Calculated properties

Q: What does GFN1-xTB (tight binding) give for In₄Ga₃P₆As [R3m]?
A: The volume of the conventional unit cell (hexagonal axes) is 1030 Å³ and the number of atoms in the cell is 42.

Task: estimate the DFT (r2SCAN) result for Y₄Ni₂In₅ [P2/m].
Answer: cell volume V 256.9 Å³ and number of atoms in the cell 11

Task: estimate the DFT-PBEsol result for LuScAl2O6 [Imm2].
Answer: unit cell volume 194.2 Å³, number of atoms in the cell 20 and volume per atom 9.712 Å³

Q: What does DFT (r2SCAN) give for Sn₅Bi [P6/mmm]?
A: The cell volume V is 172.7 Å³ and the number of atoms in the cell is 6.

Task: estimate the DFT (LDA) result for InGa₃P₂Sb₂ [P-4m2].
Answer: unit cell volume 198.8 Å³, number of formula units Z 1 and volume per atom 24.85 Å³

Task: estimate the revTPSS result for rock-salt lead(II) selenide.
Answer: unit-cell volume 231.8 Å³ and number of formula units Z 4

Q: What does r2SCAN+rVV10 give for InVO4 [Cmcm]?
A: The unit-cell volume (24 atoms) is 320.2 Å³.

Task: estimate the hybrid DFT (HSE06) result for ordered In₀.₇₅Ga₀.₂₅P [Pm-3m].
Answer: unit-cell volume (8 atoms) 158.0 Å³ and volume per atom 19.75 Å³

Q: What does DFT (r2SCAN) give for TmRuF₇ [P2₁/m]?
A: The volume of the conventional unit cell is 254.3 Å³ and the number of formula units Z is 2.

Q: What does PET-OMat-S (machine-learned potential) give for Mn₆FeCo₅ [Immm]?
A: The unit-cell volume (Z = 2) is 275.8 Å³.

Q: What does rev-vdW-DF2 give for InAgB₂C₂ [P-3m1]?
A: The unit-cell volume is 67.46 Å³ and the number of atoms in the cell is 6.

Q: What does r2SCAN+U+rVV10 give for Sn2VO6 [P21]?
A: The cell volume V is 202.3 Å³ and the number of atoms in the cell is 18.

Q: What does GFN1-xTB (tight binding) give for Al4PAs3 [P3m1]?
A: The volume of the conventional unit cell is 172.3 Å³ and the number of atoms in the cell is 8.

Task: estimate the PBE+D3(BJ) result for AsSbNP [P3m1].
Answer: unit cell volume 80.96 Å³ and number of atoms in the cell 4

Task: estimate the PET-MAD-S 1.6 (machine-learned potential) result for Ag2Ga2STe3 [C2].
Answer: cell volume V (16 atoms) 450.5 Å³

Q: What does DFT-PBEsol give for Au₂SnBi [P-6m2]?
A: The conventional cell volume (4 atoms) is 95.79 Å³ and the volume per atom is 23.95 Å³.

Task: estimate the r2SCAN+rVV10 result for V₂MoS₆ [P-6m2].
Answer: volume of the conventional unit cell (9 atoms) 164.6 Å³

Task: estimate the MACE-MPA-0 (machine-learned potential) result for AsMn₂SbO₆ [R3m].
Answer: conventional cell volume (hexagonal axes, 30 atoms) 404.4 Å³

Task: estimate the DFT (r2SCAN) result for LuAgSSe [R-3m].
Answer: unit cell volume (hexagonal axes) 539.3 Å³ and number of formula units Z 6

Task: estimate the r2SCAN+rVV10 result for CdTe (cadmium telluride) [R-3].
Answer: unit cell volume (hexagonal axes) 1414 Å³, number of atoms in the cell 36 and volume per atom 39.29 Å³

Task: estimate the r2SCAN-L result for Zn₂InSb₂ [I4/mmm].
Answer: conventional cell volume 256.6 Å³ and number of atoms in the cell 10

Task: estimate the vdW-DF-cx result for GdAl2 [Fd-3m].
Answer: volume of the conventional unit cell 485.3 Å³ and number of formula units Z 8

Q: What does DFT (r2SCAN) give for Sc₄CoAs [P4/nbm]?
A: The volume of the unit cell (12 atoms) is 239.5 Å³.

Task: estimate the DFT (r2SCAN) result for SrEuRu₄Ge₄ [P4/mmm].
Answer: volume of the conventional unit cell (10 atoms) 189.2 Å³

Q: What does DFT (r2SCAN) give for PdGeF₈ [C2/c]?
A: The unit-cell volume (40 atoms) is 490.8 Å³ and the volume per atom is 12.27 Å³.

Task: estimate the DFT-PBEsol result for BaNiAs₂ [Cmcm].
Answer: unit-cell volume 332.6 Å³ and number of atoms in the cell 16

Task: estimate the DFT (r2SCAN) result for YZnGa [P6₃/mmc].
Answer: unit cell volume (12 atoms) 241.1 Å³ and volume per atom 20.09 Å³

Q: What does DFT (r2SCAN) give for Zn8Ge [I4/mmm]?
A: The unit cell volume is 268.3 Å³, the number of atoms in the cell is 18 and the volume per atom is 14.91 Å³.

Task: estimate the rigid-ion Morse (force field) result for Si3GeO8 [Pmm2].
Answer: conventional cell volume 206.9 Å³, number of atoms in the cell 24 and volume per atom 8.621 Å³

Q: What does r2SCAN+rVV10 give for Li₃SbO₄ (lithium orthoantimonate) [P2/c]?
A: The unit cell volume (Z = 2) is 149.0 Å³.

Task: estimate the PET-MAD-S 1.6 (machine-learned potential) result for B2AlP2As [P3m1].
Answer: unit cell volume 90.59 Å³ and number of formula units Z 1

Task: estimate the HSE06+D3(BJ) result for HfSe₂ (hafnium diselenide) [Pnma].
Answer: volume of the unit cell 232.6 Å³ and number of formula units Z 4